HSE06 hybrid DFT predicts that C14H18Cl2HgN2 (P-4b2, no. 117) has a computed bandgap of 4.11 eV.

r2SCAN meta-GGA predicts that the (10-10) surface of RhPb (P6/mmm) (ending in half a plane of RhPb over Pb) has a surface energy σ of 1.02 J m-2.

HSE06 hybrid DFT gives Cu3WTe4 (P-43m, no. 215) a computed band gap in one spin channel of 1.52 eV.

r2SCAN meta-GGA gives CaZrFe2Si2C (Cm) a main component V_zz of the EFG tensor at Ca of -0.26 ×10²¹ V/m², an EFG asymmetry parameter η at the Ca site of 0.58, an absolute value of eQV_zz/h at the calcium nucleus of 0.254 MHz, a maximum calcium nuclear quadrupole resonance (NQR) frequency of 0.052 MHz, a main component V_zz of the EFG tensor at Zr of -2.66 ×10²¹ V/m² and an EFG asymmetry parameter η at the Zr site of 0.64.

r2SCAN+rVV10 gives TiN (001) deposited on WB (110) a work of interfacial separation per unit area of 2.16 J m-2, a work of adhesion (lesser of the work of separation and twice the metal surface energy) of 2.16 J m-2, an angle of contact of 78 ° and a separation between the metal and substrate slabs of 2.03 Å.

r2SCAN meta-GGA predicts that ScMg2Ni9 (R-3m, no. 166) has a magnetic moment per atom of 0.27 μ_B/atom.

r2SCAN shifted to the HSE06 gap gives Ca2CuRuO6 (P2_1/c, no. 14) a refractive index extrapolated to infinite wavelength of 3.33, an electronic contribution to the dielectric constant of 11.1, a RI at 589 nm of 2.70, an optical birefringence (λ → ∞) of 0.169, a birefringence at 589 nm of 0.364 and a photon energy at which the direct absorption coefficient reaches 1 μm⁻¹ of 1.34 eV.

r2SCAN meta-GGA predicts that Zr3AuN (Pm-3m) (remark: metallic, and in good metals electrons carry most of the heat) has a Pugh's ratio B/G of 2.08, a longitudinal elastic wave velocity (v_l) of 5.52 km s⁻¹, a shear wave velocity of 2.99 km s⁻¹, a mean acoustic wave velocity of 3.33 km s⁻¹, a Debye temperature of 382 K and a minimum phonon thermal conductivity of 0.95 W/m·K.